Calculated properties

When amorphous tantalum aluminum oxide (Al/(Ta+Al) = 0.35) is calculated with r2SCAN+rVV10 (remark: a learned potential made the glass), the vibrational contribution to the entropy at 300 K is 2.25 k_B per atom and the zero-point vibrational energy is 77.2 meV atom⁻¹. We ran r2SCAN on monoclinic PtRh2Ge4 [C2/m] and found that its energy above the ground-state hull is 65 meV atom⁻¹, its energy of cohesion is 5.01 eV per atom, its Fermi-level density of states is 0.33 per eV per atom, its bare linear specific-heat coefficient γb is 5.46 mJ/(mol K²), its ρ is 9.99 g/cm^3 and its ΔEf with SOC is -0.415 eV per atom. We ran r2SCAN+rVV10 on La2GeAs [Cmcm] and found that its energy above the ground-state hull is 22 meV atom⁻¹, its energy of cohesion is 5.27 eV per atom, its Fermi-level density of states is 0.41 per eV per atom, its bare linear specific-heat coefficient γb is 3.88 mJ/(mol K²) and its ρ is 6.21 g/cm^3. We ran r2SCAN on orthorhombic Ni3Fe3Si2 [Pmmm] and found that its energy above the ground-state hull is 73 meV atom⁻¹, its energy of cohesion is 4.95 eV per atom, its Fermi-level density of states is 0.54 per eV per atom, its bare linear specific-heat coefficient γb is 10.24 mJ/(mol K²) and its ρ is 7.55 g/cm^3. When tetragonal Ru3Ti5 [P4/mmm] is calculated with r2SCAN, the energy above the ground-state hull is 8 meV atom⁻¹, the energy of cohesion is 5.93 eV per atom, the Fermi-level density of states is 0.65 per eV per atom, the bare linear specific-heat coefficient γb is 12.32 mJ/(mol K²) and the ρ is 7.53 g/cm^3. We ran r2SCAN on tetragonal RhMgLa2Sr [P4/mmm] and found that its energy above the ground-state hull is 81 meV atom⁻¹, its energy of cohesion is 3.69 eV per atom, its Fermi-level density of states is 0.58 per eV per atom, its bare linear specific-heat coefficient γb is 6.90 mJ/(mol K²) and its ρ is 4.82 g/cm^3. When Hf4Ni3Rh [Pmm2] is calculated with r2SCAN, the energy above the ground-state hull is 21 meV atom⁻¹, the energy of cohesion is 6.20 eV per atom, the Fermi-level density of states is 0.65 per eV per atom, the bare linear specific-heat coefficient γb is 12.24 mJ/(mol K²), the ρ is 12.51 g/cm^3 and the ΔEf with SOC is -0.599 eV per atom. When monoclinic AlNi4Si3 [Pm] is calculated with r2SCAN, harmonic, at constant volume, the CV(298 K) from r2SCAN harmonic phonons is 173.6 J/(mol K). We ran PET-OMAD-S (machine-learned potential) on cubic Pt3NiSi8 [Pm-3m] and found that its average linear CTE at 300 K is 10.17 10⁻⁶/K, its mean Gruneisen parameter ⟨γ⟩ (300 K) is 1.914, its Cp (300 K) is 269.2 J/(mol K) and its S at 298.15 K is 312.6 J/(mol K). When tetragonal In2TeSe [I41/amd] is calculated with r2SCAN+rVV10, the energy above the ground-state hull is 85 meV atom⁻¹, the energy of cohesion is 3.09 eV per atom, the Fermi-level density of states is 0.45 per eV per atom, the bare linear specific-heat coefficient γb is 4.24 mJ/(mol K²), the ρ is 6.63 g/cm^3 and the ΔEf with SOC is -0.456 eV per atom. We ran PBEsol+DMFT on hexagonal Al3PtTi2 [P63/mmc] and found that its electronic specific heat coefficient is 22.416 mJ/(mol K²). We ran r2SCAN+rVV10 on monoclinic B2S2O9 [C2] and found that its S_vib at 50 K is 8 J/(mol K), its S_vib at 100 K is 31 J/(mol K), its S_vib at 200 K is 90 J/(mol K), its S_vib at 298 K is 148 J/(mol K), its S_vib at 600 K is 300 J/(mol K) and its S_vib at 1000 K is 443 J/(mol K). We ran r2SCAN on orthorhombic PtY2B10 [Pbam] and found that its energy above the ground-state hull is 0.0 meV atom⁻¹, its energy of cohesion is 6.41 eV per atom, its Fermi-level density of states is 0.14 per eV per atom, its bare linear specific-heat coefficient γb is 4.2 mJ/(mol K²), its ρ is 5.95 g/cm^3 and its ΔEf with SOC is -0.572 eV per atom. When NbW2Se4S2 [R3m] is calculated with r2SCAN+rVV10, the energy above the ground-state hull is 28 meV atom⁻¹, the energy of cohesion is 5.32 eV per atom, the Fermi-level density of states is 0.29 per eV per atom, the bare linear specific-heat coefficient γb is 6.21 mJ/(mol K²), the ρ is 7.64 g/cm^3 and the ΔEf with SOC is -0.804 eV per atom. We ran a learned potential, harmonic, on a structure that the potential relaxed and DFT didn't on BaLaSn [I4/mmm] and found that its edge ratio ν_high/ν_low of the lowest-lying vibrational band gap predicted by an ML potential (1 for a gapless spectrum) is 1, its zero-point vibrational energy (ZPVE) from a machine-learning interatomic potential is 14.2 meV atom⁻¹ and its S_vib (298 K, MLIP) is 154.8 J/(mol K). When CaScMg4 [C2/m] is calculated with r2SCAN, the energy above the ground-state hull is 67 meV atom⁻¹, the energy of cohesion is 2.18 eV per atom, the Fermi-level density of states is 0.59 per eV per atom, the bare linear specific-heat coefficient γb is 8.34 mJ/(mol K²) and the ρ is 1.98 g/cm^3. When tetragonal InIr2Fe4Si [P-4m2] is calculated with r2SCAN, the energy above the ground-state hull is 106 meV atom⁻¹, the energy of cohesion is 5.19 eV per atom, the Fermi-level density of states is 0.54 per eV per atom, the bare linear specific-heat coefficient γb is 10.16 mJ/(mol K²), the ρ is 11.57 g/cm^3 and the ΔEf with SOC is -0.187 eV per atom. We ran r2SCAN+rVV10 on Ba2CaPd3Sb4 [P-4m2] and found that its energy above the ground-state hull is 67 meV atom⁻¹, its energy of cohesion is 4.04 eV per atom, its Fermi-level density of states is 0.42 per eV per atom, its bare linear specific-heat coefficient γb is 10.0 mJ/(mol K²), its ρ is 7.06 g/cm^3 and its ΔEf with SOC is -0.918 eV per atom. When orthorhombic CaGeBi [Cmcm] is calculated with r2SCAN+rVV10, the energy above the ground-state hull is 136 meV atom⁻¹, the energy of cohesion is 3.43 eV per atom, the Fermi-level density of states is 0.36 per eV per atom, the bare linear specific-heat coefficient γb is 2.58 mJ/(mol K²), the ρ is 6.62 g/cm^3 and the ΔEf with SOC is -0.483 eV per atom. When tetragonal CrGeON [P4/nmm] is calculated with r2SCAN+rVV10, the energy above the ground-state hull is 576 meV atom⁻¹, the energy of cohesion is 4.54 eV per atom, the Fermi-level density of states is 0.17 per eV per atom, the bare linear specific-heat coefficient γb is 1.56 mJ/(mol K²) and the ρ is 4.93 g/cm^3. When tetragonal Hg2PdTi [P4/mmm] is calculated with PBEsol+DMFT (remark: not the ground state), the electronic specific heat coefficient is 38.068 mJ/(mol K²). When tetragonal PtCu2Ni [P4/mmm] is calculated with PBEsol, the frequency of the lowest Γ-point optical mode (negative values denote imaginary frequencies) is 142.2 cm-1, the average linear CTE at 300 K is 10.90 10⁻⁶/K, the mean Gruneisen parameter ⟨γ⟩ (300 K) is 2.084, the Cp (300 K) is 98.80 J/(mol K) and the S at 298.15 K is 132.88 J/(mol K). We ran r2SCAN on tetragonal InPO4 [I41/amd] and found that its frequency of the lowest Γ-point optical mode (negative values denote imaginary frequencies) is 107.7 cm-1, its average linear CTE at 300 K is 5.790 10⁻⁶/K, its linear thermal expansivity normal to the c-axis at 300 K is 7.131 10⁻⁶/K, its CTE ∥ c at 300 K is 3.108 10⁻⁶/K, its mean Gruneisen parameter ⟨γ⟩ (300 K) is 1.054 and its Cp (300 K) is 100.44 J/(mol K). When rhombohedral Co2La2Si [R-3m] is calculated with PBEsol+DMFT, the electronic specific heat coefficient is 12.275 mJ/(mol K²).